Computed values

Ag3Mg4Sn (No. 166) / GGA-PBEsol (remark: without LO-TO splitting) / top optical phonon 237 cm⁻¹
Hf5In2Mo (No. 139) / r²SCAN / resistivity times mean free path along worst axis 27.4 ×10⁻¹⁶ Ω m²
As2GaIn2Sb (No. 156) / r²SCAN / density 5.487 g/cm³ / mean distance to the nearest neighbour 2.624 Å / lattice constant a 4.325 Å / lattice constant c 10.66 Å / mean distance from the In site to its 4 nearest neighbours 2.683 Å
CaPtO3(010) (Cmcm)/HfSe2(0001) (P-3m1) interface / r²SCAN+rVV10 / work of separation 0.809 J/m² / shortest distance across 3.03 Å / interface dipole -3.04 eV
Ag4Pb (No. 166) / GGA-PBEsol (remark: without LO-TO splitting) / top optical phonon 174 cm⁻¹
film of Mo3P on GaSb(110) / r²SCAN / interface energy 1.20 J/m²
melt-quenched amorphous In0.15Ge0.21Te0.64 / r²SCAN+rVV10 (remark: a learned potential made the glass; this method failed its lab check; its conductivities tend to be low) / Allen-Feldman thermal conductivity (600 K) 0.139 W/(m K)
Cu5Sc (No. 216), Lu_Sc center, 1 in 4 / PET-OMat-S (machine-learned potential) / substitution energy -0.2 eV
YSc2Se3 (Immm) / r²SCAN / interband ε2 (0.5 eV) 75 / interband ε2 (0.75 eV) 21 / interband ε2 (1 eV) 8.3 / interband ε2 (1.25 eV) 5.0 / interband ε2 (1.5 eV) 3.7 / interband ε2 (2 eV) 2.9
GeO6Sn2 (No. 14) / HSE / calculated band gap 2.9 eV
FMnO (No. 74) / r²SCAN+U / highest phonon frequency 789 cm-1 / highest longitudinal phonon frequency at gamma 789 cm-1 / mean phonon frequency 339 cm-1 / Debye temperature of the mean phonon frequency 651 K / widest phonon gap 21 cm-1 / zero point energy 63.1 meV/atom
K2Sc2SnO6 (C2/m) / HSE / calculated band gap 5.3 eV
OS2Sb2 (No. 129) / r²SCAN+rVV10 / field gradient Vzz (O) -1.30 ×10²¹ V/m² / field gradient's asymmetry (O) 0.00 / quadrupole coupling size (O) 0.804 MHz / highest NQR line (O) 0.241 MHz
Ca3Cl8Hg (No. 166) / r²SCAN+rVV10 shifted to the HSE06 gap / refractive index at long wavelengths 1.76 / electronic permittivity 3.11 / refractive index at 589 nm 1.80 / birefringence at long wavelengths 0.049 / birefringence at 589 nm 0.052 / Abbe number 31
AuBrS2 (No. 20) / PET-OMat-S+D3(BJ) (machine-learned potential) / volume 26 Å³ per atom
MgZn2MoN4 (I-42m) / r²SCAN / gap slope with pressure 4.5 meV/GPa / calculated gap slope with log volume -0.67 eV / calculated least direct gap slope with log volume -0.67 eV / hydrostatic bulk modulus 150 GPa